Computed values

## B1 Ca1 N2 Na1 [I4mm, #107]
r2SCAN meta-GGA results
net magnetic moment: 0.00 μB/formula unit

## N5 Tl2 Zr6 [R-3m, #166]
r2SCAN meta-GGA results
magnetic moment: 0.00 μB/formula unit

## Bi1 Cl1 O2 Pb1 [I4mm, #107]
r2SCAN+rVV10 results
total magnetic moment: 0.00 μB/formula unit

## Mo3SeS3 [R-3]
r2SCAN meta-GGA results
net magnetic moment per formula unit: 0.00 μB

## LiMg2Ge [Fm-3m]
DFT (PBE) results
total magnetic moment per formula unit: 0.00 μB

## Cu9Ga13S24 [P-4]
HSE06+D3 results
total magnetic moment per formula unit: 0.00 μB

## BaSn2Bi [Cmcm]
r2SCAN meta-GGA results
net moment: 0.00 μB/formula unit

## B1 Ba2 Cu1 O5 [P21, #4]
r2SCAN meta-GGA results
net magnetic moment: 0.00 μB per formula unit